Computed values

- ZnMoN₂ (#186): r²SCAN first-step copper uptake by weight of starting material 6.7 %